At the HSE06+D3 level, tetragonal NbF5 (P4/n) (at 4.5 GPa) shows an effective mass of electrons of 2.49 m0.
At the WC level, tetragonal ordered Li3Sb0.5As0.5 (P4/mmm) (1 + 1 superlattice) shows an effective mass of electrons of 0.34 m0.
According to DFT (r2SCAN), triclinic PdRb4Si2O7 (P-1) has an effective mass of electrons of 3.80 m0.
At the r2SCAN+rVV10 level, monoclinic C6H4N2O7 (P21) shows an effective mass of electrons of 4.60 m0.
According to AM05, tetragonal Ge9C (I-4) (remark: doubtful: the gap is so narrow that the bands may be inverted) has an effective mass of electrons of 0.02 m0.
At the MS-PBEl level, monoclinic ordered Mg0.75Zn0.25Se0.25S0.5Te0.25 (C2) shows an effective mass of electrons of 0.25 m0.
At the DFT (r2SCAN) level, rhombohedral LaCaNO (R3m) shows an effective mass of electrons of 0.63 m0.
At the DFT (r2SCAN) level, hexagonal LaK3Ge2O7 (P63/mmc) shows an effective mass of electrons of 0.57 m0.